Simulation summary

K2BaO2 in P42/nmc / hybrid DFT (HSE06) / cell volume V (Z = 2) 239.8 Å³
CsAuHg in Imm2 / r²SCAN+rVV10 / cell volume V (12 atoms) 367.9 Å³
ordered Mg0.5Hg1.5SO in P3m1 / r²SCAN+D4 / cell volume V (8 atoms) 159.0 Å³
MoCoSi in F-43m / PET-OMat-S (machine-learned potential) / cell volume V 170.6 Å³ / number of atoms in the cell 12
VMoNi14 in Imm2 / DFT (r2SCAN) / cell volume V 346.1 Å³ / number of formula units Z 2
Sc4SnO in C2/c / DFT (r2SCAN) / cell volume V 465.1 Å³ / number of formula units Z 4
LiHg3 in P63/mmc / DFT (r2SCAN) / cell volume V (8 atoms) 172.7 Å³
rhombohedral CuFeO2 / hybrid DFT (HSE06) / cell volume V (hexagonal axes) 137.3 Å³ / number of atoms in the cell 12
Al2Se5 in C2/m / optB88-vdW / cell volume V (14 atoms) 355.4 Å³
BaBi2O4 in C2/m / PET-OMAD-S+D3(BJ) (machine-learned potential) / cell volume V 490.5 Å³ / number of formula units Z 4
Cs5Ti4O6F9 in P63/mmc / hybrid DFT (HSE06) / cell volume V 772.8 Å³ / number of formula units Z 2
PdCrO2 in R-3m / DFT (LDA) (remark: not the ground state) / cell volume V (hexagonal axes, Z = 3) 127.9 Å³ / volume per atom 10.66 Å³
In3Sb2As in I-4m2 / MACE-MPA-0 (machine-learned potential) / cell volume V (Z = 2) 407.0 Å³
Au2In2PbSb in R3m / DFT (r2SCAN) / cell volume V (hexagonal axes, 18 atoms) 461.9 Å³ / volume per atom 25.66 Å³
CsH2PO4 in P21 / DFT (r2SCAN) / cell volume V (Z = 2) 234.7 Å³
Na2CoCrO4 in P-3m1 / DFT (PBE) / cell volume V (Z = 1) 81.14 Å³
Ta2NiGe in P21/m / DFT (PBEsol) / cell volume V (8 atoms) 120.7 Å³
AuCuGa2O4 in P-6m2 / DFT (PBEsol) / cell volume V (Z = 1) 91.51 Å³
ordered Sr0.5Ca0.5Hg2 in Cm / DFT (PBEsol) / cell volume V 309.8 Å³ / number of atoms in the cell 12
TiSe in Pnma / DFT (LDA) / cell volume V (8 atoms) 131.9 Å³ / volume per atom 16.49 Å³
Zn2GaVN4 in Pbca / DFT (r2SCAN) / cell volume V 741.8 Å³ / number of formula units Z 8
Cu3Cr3Te8 in R-3m / DFT (r2SCAN) / cell volume V (hexagonal axes, Z = 3) 1044 Å³
GeO2 in C2/m / DFT (PBEsol) / cell volume V 1545 Å³ / number of formula units Z 24
ordered Sn0.5Ge0.5Se in R-3m / PET-MAD-S 1.6 (machine-learned potential) / cell volume V (hexagonal axes) 298.5 Å³ / number of atoms in the cell 12
YCuHf2N4 in Cmcm / DFT (PBEsol) / cell volume V 377.3 Å³ / number of atoms in the cell 32
Mn5Rh in Amm2 / SevenNet-0 (machine-learned potential) / cell volume V (Z = 2) 138.7 Å³
TiCoZn2 in P21/m / DFT (r2SCAN) / cell volume V 107.9 Å³ / number of atoms in the cell 8
hexagonal close-packed Mg / DFT (PBEsol) / cell volume V 44.94 Å³ / number of atoms in the cell 2 / volume per atom 22.47 Å³
ordered AgIn0.9375Ga0.0625SeS in C2 / HSEsol / cell volume V 3231 Å³ / number of atoms in the cell 128
ordered Sn0.5Ge0.5S0.5Se0.5 in P3m1 / DFT (LDA) / cell volume V 93.95 Å³ / number of atoms in the cell 4
K8Mg8RhBi7 in P4mm / r²SCAN+rVV10 / cell volume V 770.6 Å³ / number of atoms in the cell 24
kappa-Fe3AlC in Pm-3m / MACE-MPA-0 (machine-learned potential) / cell volume V (Z = 1) 52.55 Å³